DFT results

r²SCAN gives Ni7Pd2 [Immm] a G-modulus of 89 GPa and a modulus of elasticity of 231 GPa.
r2SCAN+rVV10 predicts that Cu2Li2NpTe4 [C2/m] has a mean net atomic charge of Li from Bader analysis of 0.90 e, a mean net atomic charge of Cu from Bader analysis of 0.08 e, a mean net atomic charge of Np from Bader analysis of 1.61 e and a mean net atomic charge of Te from Bader analysis of -0.89 e.
r2SCAN+rVV10 gives CrGa2Te4 [P-3m1] a normalized volume derivative of the magnetic moment, (V/M)(dM/dV) of 0.42 and a bulk modulus (K) of 31.4 GPa.
r2SCAN shifted to the HSE06 gap gives BaLi3N3Tc [R-3] a refractive index extrapolated to infinite wavelength of 3.03, a clamped-ion dielectric permittivity ε(∞) of 9.16, a RI at 589 nm of 3.02, an optical birefringence (λ → ∞) of 0.146, a birefringence at a wavelength of 589 nm of 0.047 and an E_onset (direct absorption, α = 1/μm) of 1.43 eV.
r2SCAN+rVV10 with HSE06 band edges gives Ga3PO7(11-20) covered by Au(110) (remark: this method failed a lab check: a barrier's change between two metals on one substrate) a φBn of 2.60 eV and a φBp of 2.87 eV.
Experiment gives PtS2 (P-3m1) a band gap of 0.95 eV. r2SCAN+rVV10 gives 1T-PtS2 [P-3m1] a calculated minimum vertical gap between the valence and conduction bands of 1.03 eV and a calculated Eg^SOC of 0.83 eV.
r2SCAN shifted to the HSE06 gap gives Al2NaO6P [C2/c] an E_onset (direct absorption, α = 1/μm) of 6.61 eV, a calculated E_onset − Eg of 0.18 eV, an E_onset (direct absorption, α = 10/μm) of 8.63 eV, a direct absorption coefficient at 589 nm of 0.00 per μm and a η_max of an ideal 0.5 μm thick solar cell (direct transitions only) of 0.0 %.
GGA-PBEsol gives AgPd5Se [P4/mmm] a bulk modulus B of 164 GPa.